Simulation summary

| Compound | Symmetry | Case | Theory | Remark | Result |
|---|---|---|---|---|---|
| amorphous Ga51Si29W20 oxide | - | - | r²SCAN+rVV10 | a learned potential made the glass | Cahill-Watson-Pohl minimum thermal conductivity at room temperature 0.71 W/m-K; Cahill minimum lattice thermal conductivity κ_min at high temperature 0.76 W/m-K; longitudinal sound velocity 3.79 km s⁻¹; transverse sound velocity 2.19 km s⁻¹ |
| Pd₃SbO₈ | R-3m | - | LDA | - | density of states within about 0.4 eV of the Fermi energy 0.503 states/eV per atom |
| C40 NbSi2 | P6222 | - | r2SCAN | - | volume-normalised absorption cross-section of a small spherical particle in water over 400–700 nm 7.0 μm²/μm³; volume-normalised absorption cross-section of a small spherical particle in water over 700–1350 nm 3.1 μm²/μm³ |
| CoAuBi₃ | P2₁/m | -1% isotropic strain within the (001) plane | optB88-vdW | - | density of states within about 0.2 eV of the Fermi energy 0.595 states/eV per atom |
| EuIn2 | P63/mmc | - | r2SCAN | - | Im ε_inter at ħω = 0.5 eV 18; Im ε_inter at ħω = 0.75 eV 20; Im ε_inter at ħω = 1 eV 17; Im ε_inter at ħω = 1.25 eV 17; Im ε_inter at ħω = 1.5 eV 22; Im ε_inter at ħω = 2 eV 45 |
| Pd₃Au₂In₃ | P6₃/mcm | - | r2SCAN | - | average Bader charge of Pd -0.48 e; average Bader charge of Au -0.31 e; average Bader charge of In 0.68 e |
| ordered In₀.₂₅Ga₁.₇₅O₃ | P-1 | hydrogen in an interstitial position (Hᵢ), Δμ at the growth limit of lowest defect ΔHf | r²SCAN with HSE06 band edges | - | formation energy at the VBM for charge state +1 -2.21 eV; formation energy at the VBM for charge state 0 1.69 eV; formation energy at the VBM for charge state -1 6.19 eV |
| GaSiAsSe | P3m1 | - | r²SCAN+rVV10 | - | B 24.6 GPa |